Q: What does vdW-DF-cx give for BN (space group P4$_{2}$/mnm)?
A: The unit cell volume (8 atoms) is 49.68 Å³.

Q: What does DFT (LDA) give for Ga4As3Bi (space group P-43m)?
A: The conventional cell volume (8 atoms) is 196.4 Å³.

Task: estimate the OFR2 result for YB (space group R-3m).
Answer: unit cell volume (hexagonal axes, Z = 6) 203.3 Å³ and volume per atom 16.94 Å³

Task: estimate the rMS-RPBEl result for zinc-blende InP.
Answer: unit cell volume 210.5 Å³ and number of formula units Z 4

Task: estimate the DFT (r2SCAN) result for YNi$_{6}$P$_{4}$ (space group P-6m2).
Answer: unit-cell volume 134.1 Å³, number of formula units Z 1 and volume per atom 12.19 Å³

Q: What does PET-OMAD-S (machine-learned potential) give for ZnGaAlS4 (space group I-4)?
A: The unit cell volume is 285.3 Å³, the number of atoms in the cell is 14 and the volume per atom is 20.38 Å³.

Task: estimate the DFT (LDA) result for Pd$_{2}$InAl (space group Fm-3m).
Answer: unit cell volume 244.3 Å³, number of atoms in the cell 16 and volume per atom 15.27 Å³

Q: What does DFT (PBEsol) give for In$_{4}$NPAs$_{2}$ (space group P3m1)?
A: The unit cell volume (Z = 1) is 192.7 Å³.

Q: What does r²SCAN+D3(BJ)-ATM give for TaMoS3Te (space group P3m1)?
A: The unit cell volume (6 atoms) is 123.0 Å³ and the volume per atom is 20.51 Å³.

Q: What does rSCAN give for WSi (space group P-6m2)?
A: The volume of the unit cell is 29.72 Å³ and the number of atoms in the cell is 2.

Task: estimate the DFT (r2SCAN) result for TaNb$_{2}$Mo$_{3}$ (space group Cmmm).
Answer: cell volume (Z = 2) 200.0 Å³ and volume per atom 16.67 Å³

Q: What does DFT (r2SCAN) give for AgAlTiSe$_{4}$ (space group I-4)?
A: The volume of the conventional unit cell is 370.5 Å³, the number of formula units Z is 2 and the volume per atom is 26.47 Å³.

Q: What does DFT (r2SCAN) give for CuAlSe$_{2}$ (space group Fdd2)?
A: The unit cell volume is 691.1 Å³, the number of atoms in the cell is 32 and the volume per atom is 21.60 Å³.

Q: What does MACE-MPA-0+D3(BJ) (machine-learned potential) give for LaTa$_{3}$O$_{9}$ (space group Pnma)?
A: The cell volume (52 atoms) is 638.5 Å³.

Q: What does DFT (r2SCAN) give for Mg$_{2}$PdH$_{6}$ (space group Fm-3m)?
A: The unit cell volume (Z = 4) is 287.3 Å³.

Q: What does PET-OMAD-S (machine-learned potential) give for SiC (space group P-6m2)?
A: The unit cell volume (2 atoms) is 17.80 Å³.

Task: estimate the MACE-MPA-0 (machine-learned potential) result for antifluorite Mg$_{2}$Sn.
Answer: volume of the unit cell 310.9 Å³, number of atoms in the cell 12 and volume per atom 25.91 Å³

Task: estimate the DFT (PBEsol) result for HgTe (space group F-43m).
Answer: unit cell volume 276.9 Å³ and number of formula units Z 4

Task: estimate the DFT (r2SCAN) result for Nb$_{7}$MoC$_{8}$ (space group Fm-3m).
Answer: conventional cell volume (Z = 4) 713.0 Å³

Q: What does r²SCAN+rVV10 give for Sn$_{3}$S$_{2}$I$_{2}$ (space group C2/m)?
A: The volume of the unit cell (14 atoms) is 441.1 Å³ and the volume per atom is 31.51 Å³.

Q: What does MACE-MPA-0 (machine-learned potential) give for CsCl-type RhGa?
A: The cell volume V is 27.94 Å³ and the number of formula units Z is 1.

Task: estimate the PET-OMat-S (machine-learned potential) result for Al$_{2}$B$_{3}$N$_{3}$P$_{2}$ (space group Cm).
Answer: volume of the unit cell (20 atoms) 203.5 Å³

Task: estimate the SevenNet-0 (machine-learned potential) result for V$_{2}$CuGe (space group Ama2).
Answer: volume of the conventional unit cell (16 atoms) 213.9 Å³

Q: What does BEEF-vdW give for La$_{2}$CuAuIn$_{6}$ (space group Amm2)?
A: The cell volume V is 518.9 Å³ and the number of atoms in the cell is 20.